Calculated properties

| Formula | Symmetry | System | Method | Remark | Result |
|---|---|---|---|---|---|
| FrNa2TaO4 | I-42m | - | PET-MAD-S 1.6 (machine-learned potential) | without LO-TO splitting | top zone-centre optical mode 834 1/cm |
| ScMg8 | Cmcm | - | r2SCAN | - | ΔH_f -0.01 eV atom⁻¹ |
| LaYCu2O2Te2 | P4mm | - | r2SCAN | - | position of the strongest Raman peak 108 1/cm; percentage contribution of the strongest mode to the total integrated Raman intensity 28; Raman scattering efficiency S of the strongest mode 450 ×10⁻⁹ per cm per sr; total Raman scattering efficiency S 1600 ×10⁻⁹ per cm per sr; average ion-clamped dielectric constant 8.06 |
| Ni2GaAs | P21/c | - | r2SCAN | - | shear modulus μ 62 GPa; modulus of elasticity 162 GPa |
| Ga2Te2S3 | C2/m | - | r2SCAN+rVV10 | - | electron band mass 0.37 mₑ |
| Sc3ZnC | Imma | - | r2SCAN | - | perceptual lightness L* 74; CIE a* -4; b* coordinate in CIELAB colour space -3; CIELAB chroma 6 |
| SrCu2Ga2 | I4/mmm | - | r2SCAN | - | density of states at the Fermi level 0.44 per eV per atom |
| yttrium molybdate | Pba2 | substitutional N on the O site (N(O)), 4c site (0.01, 0.37, 0.43) | r2SCAN with HSE06 band edges | - | 300 K emission peak width (FWHM) for capture of a CBM electron by the 0 charge state 0.68 eV |
| Ga4SnSb2Te | Cm | - | r2SCAN+SOC | doubtful: it includes the strain energy of another functional's geometry | ΔH_f -0.18 eV atom⁻¹ |
| Al2CTe | I-42d | - | r2SCAN | - | ΔH_f -0.26 eV atom⁻¹ |
| Sc3TeS2 | P-3m1 | - | HSE06+D3(BJ) | doubtful: it includes the strain energy of another functional's geometry | ΔH_f -1.68 eV atom⁻¹ |
| Sn4PbGeSi2 | I-4 | - | GFN1-xTB (tight binding) | - | average volume per atom 30.1 Å³/atom |
| KIn3F4 | Pm | - | r2SCAN | - | ⟨ε_∞⟩ 5.049; directionally averaged long-wavelength refractive index 2.247 |
| Ag2InAlO4 | P-3m1 | substitutional F on the O site (F(O)), 2d site (1/3, 2/3, 0.09), chemical potentials fixed by the decomposition products | r2SCAN with HSE06 band edges | - | midgap formation energy 0.91 eV |
| 3R beta-CuSCN | R3m | - | r2SCAN | signs depend on the cell's orientation | electro-optic coefficient r33 2.26 pm/V; electro-optic coefficient r13 -1.68 pm/V; electro-optic coefficient r51 -1.34 pm/V; electro-optic coefficient r22 0.36 pm/V |
| C2N2Te3 | Pnma | - | r2SCAN+rVV10 | - | ΔH_f 0.50 eV atom⁻¹ |